DFT results

Formula	Symmetry	System	Functional	c-axis lattice parameter [Å]	ρ [g/cm3]	Average nearest-neighbour interatomic distance [Å]	Shortest Ga nearest-neighbour distance [Å]	Longest Ga bond length in the first coordination shell [Å]	Average transverse strain [%]
Ga₄BAs₅	R3m	+0.5% [112̄0] uniaxial strain	r²SCAN	47.83	5.250	2.334	2.411	2.451	-0.109